Simulation summary

| Crystal | Symmetry | System | Theory | Remark | Result |
|---|---|---|---|---|---|
| monoclinic Mo1 Nb9 O25 | C2, no. 5 | (101̄)-oriented surface, outermost layer a half layer of O, subsurface NbO | r²SCAN+U | - | direction-averaged surface stress (tensile positive) 1.7 N/m |
| orthorhombic Br4 In1 K1 | Pnna, no. 52 | - | r²SCANh | - | static k value 5.5 |
| triclinic La3 O7 Ta1 | P1̄, no. 2 | p-type transport | r²SCAN + SOC | The holes are so heavy that they may hop rather than move in bands, which the calculation assumes | maximum S²σ/τ at 300 K 11 ×10¹⁰ W/(m K² s); maximum S²σ/τ at 600 K 13 ×10¹⁰ W/(m K² s); maximum S²σ/τ at 900 K 13 ×10¹⁰ W/(m K² s) |
| hexagonal Ba1 Ga2 Ge2 Sr1 | P6₃/mmc, no. 194 | - | r2SCAN | - | imaginary part of the interband dielectric function at 3 eV 14; imaginary part of the interband dielectric function at 5 eV 6.6 |
| Ba2RhTiO6 | Fm-3m | - | HSE06 | - | calculated E_gap 0.00 eV |
| monoclinic Cu2 Ni1 O4 | C2/c, no. 15 | at a temperature of 600 K | r²SCAN+U | - | lattice thermal conductivity along the a axis within a single 100 nm grain 2.9 W m⁻¹ K⁻¹; lattice thermal conductivity along the b axis within a single 100 nm grain 3.5 W m⁻¹ K⁻¹; intragrain lattice thermal conductivity along c for a grain size of 100 nm 2.9 W m⁻¹ K⁻¹ |
| tetragonal Ca2 Ga1 Ir2 Si1 | P4mm, no. 99 | - | r2SCAN | - | atomic volume 20.4 Å^3/atom |
| tetragonal Mo2 O5 | I4̄, no. 82 | - | HSE06 | - | calculated spin-resolved band gap (one channel) 0.89 eV |